Rb$_{3}$K$_{2}$AgSb$_{2}$ [#166] by DFT (PBEsol) → conventional cell volume (hexagonal axes) 914.4 Å³, number of atoms in the cell 24, volume per atom 38.10 Å³
InTe [I4/mcm] by DFT-LDA → conventional cell volume (Z = 8) 474.6 Å³
HfSi3O8 [C2/m] by MACE-MPA-0 (machine-learned potential) → conventional cell volume 216.7 Å³, number of atoms in the cell 24, volume per atom 9.028 Å³
TiNbN$_{2}$ [#166] by PW91 → conventional cell volume (hexagonal axes) 123.3 Å³, number of atoms in the cell 12
In4BAsP2Sb2 [Cm] by DFT (PBEsol) → conventional cell volume (Z = 2) 515.0 Å³, volume per atom 25.75 Å³
Ti$_{6}$BSb$_{2}$ [#189] by OFR2 → conventional cell volume 148.0 Å³, number of atoms in the cell 9, volume per atom 16.45 Å³
CdInGaSnP$_{4}$ [#82] by HSE06+D3 → conventional cell volume (Z = 2) 371.5 Å³
NiAs-type MnSe by r2SCAN meta-GGA → conventional cell volume (4 atoms) 78.90 Å³, volume per atom 19.73 Å³
Pd8InGe2 [Immm] by r2SCAN meta-GGA → conventional cell volume 342.5 Å³, number of atoms in the cell 22
Au$_{2}$(O$_{2}$)F$_{6}$ [#2] by r2SCAN+rVV10 → conventional cell volume (60 atoms) 835.2 Å³
Mg$_{2}$Mn$_{3}$AlS$_{8}$ [#166] by SevenNet-0 (machine-learned potential) → conventional cell volume (hexagonal axes, Z = 3) 818.1 Å³
LaGa$_{6}$ [#123] by optPBE-vdW → conventional cell volume (Z = 1) 148.8 Å³
Al$_{3}$Co [#221] by EAM (force field) → conventional cell volume (4 atoms) 60.75 Å³
NaCo2InIr2S8 [P-1] by r2SCAN+rVV10 → conventional cell volume (14 atoms) 256.8 Å³
PdICl [#14] by r2SCAN+rVV10 → conventional cell volume (12 atoms) 327.1 Å³
AuBr [#67] by DFT-LDA → conventional cell volume 205.4 Å³, number of atoms in the cell 8
Ba$_{6}$Ag$_{2}$AuI$_{3}$ [#12] by r2SCAN+rVV10 → conventional cell volume (24 atoms) 999.6 Å³
ScZr$_{3}$ [#187] by PET-OMat-S (machine-learned potential) → conventional cell volume (4 atoms) 94.39 Å³, volume per atom 23.60 Å³
RhPS [P213] by r2SCAN-L → conventional cell volume (Z = 4) 184.1 Å³, volume per atom 15.34 Å³
CdHg2Zn2O5 [R3m] by HISS+SOC → conventional cell volume (hexagonal axes, 30 atoms) 433.5 Å³, volume per atom 14.45 Å³
Li$_{2}$BaPH [#63] by SevenNet-0 (machine-learned potential) → conventional cell volume 369.5 Å³, number of atoms in the cell 20
TaNb$_{2}$Si$_{2}$ [#127] by DFT (PBEsol) → conventional cell volume 155.4 Å³, number of atoms in the cell 10
K2Hg(CN)4 [Fd-3m] by DFT (PBE) → conventional cell volume (Z = 8) 2202 Å³
La$_{2}$Au$_{3}$ [#166] by r2SCAN meta-GGA → conventional cell volume (hexagonal axes) 402.0 Å³, number of atoms in the cell 15